Simulation summary

a-Al18.18O63.64Zr18.18, W-for-Zr substitution by DFT-HSE06 (remark: this method missed its lab check; a learned potential made the glass; only 3 of 6 sites gave a value; often inside a band) => SD of vertical charge transition level from E_VBM across defect sites (q: 0 → -1) 0.15 eV
Ba3Nb5O15 (space group P4/mbm), neutral Ba vacancy, site 2a at 0 0 0, Ba-rich by DFT-r2SCAN => formation enthalpy 4.28 eV
Cu4AuSi (space group Imma) by DFT-r2SCAN => ωp 6.82 eV, Fermi-surface rms average of vF 8.65 ×10⁵ m/s, product of electrical resistivity ρ and carrier mean free path λ 9.58 ×10⁻¹⁶ Ω m², min. plasma freq. 5.87 eV, largest principal plasma frequency 7.29 eV, resistivity–mean free path product along the best axis 8.54 ×10⁻¹⁶ Ω m²
GeSi2 (space group Imma), -3% biaxial strain in the (001) plane, other dimensions held by HSEsol => calculated Eg 0.69 eV
Rb2MgGeTe4 (space group I-42m), -1.6% biaxial strain in the (100) plane by DFT-PBEsol (remark: doubtful) => εs 10.1
Y2(CO3)3 (space group I2_13) by DFT-r2SCAN => average linear thermal expansion coefficient at 1000 K 6.2 10⁻⁶/K, average linear thermal expansion coefficient at 1300 K 6.4 10⁻⁶/K
Nb2V3Mo3 (space group Immm) by DFT-r2SCAN => interband ε2 at 0.5 eV 108, interband ε2 at 0.75 eV 53, interband ε2 at 1 eV 39, interband ε2 at 1.25 eV 33, interband ε2 at 1.5 eV 33, interband ε2 at 2 eV 29
Ba3Mg2 (space group P-3m1) by DFT-r2SCAN => mean atomic volume 49.5 A^3/atom
BaMn3(PO4)3 (space group Imma), (110) surface plane, terminated by half a layer of Mn over O by DFT-r2SCAN => sphere-integrated magnetisation of the outermost manganese atoms 3.88 μB
Sc5TiAs6 (space group C2/m) by DFT-r2SCAN => Bader partial charge averaged over Sc sites 1.65 e, Bader partial charge averaged over Ti sites 1.57 e, Bader partial charge averaged over As sites -1.64 e
Zr3IrZnNiAl3 (space group P-6) by DFT-HSE06 => ΔHf -0.78 eV/atom
ScGe(010) on top of IrP3(110) by r2SCAN+rVV10 with HSE06 band edges (remark: this method failed a lab check: a barrier's change between two metals on one substrate) => electron barrier height 1.01 eV, hole barrier height -0.310 eV
ramanite-(Rb) (RbB5O6(OH)4·2H2O) by r2SCAN and r2SCAN+rVV10 => refractive index na (E ∥ a) 1.503, n (E ∥ b) 1.446, refractive index nc (E ∥ c) 1.444
Sr3CaIr2O9 (space group P2_1/c) by DFT-r2SCAN => elastic constant C11 217 GPa, elastic constant C12 113 GPa, elastic constant C13 110 GPa, elastic constant C22 213 GPa, elastic constant C23 101 GPa, elastic constant C33 238 GPa
DyPt2Si (space group Pnma) by DFT-r2SCAN => superconducting gap parameter Δ without local 4f moments 0.098 meV, London penetration length excluding 4f moments 85 nm, superconducting ξ with 4f magnetism excluded 530 nm, phonon-enhanced Sommerfeld coefficient 5.4 mJ/(K² mol of formula units), N(EF) for both spins 0.39 per eV per atom, plasma energy ħω_p 2.8 eV
CaMg2Ag4 (space group I4/mmm) by DFT-r2SCAN => calculated Eg 0.00 eV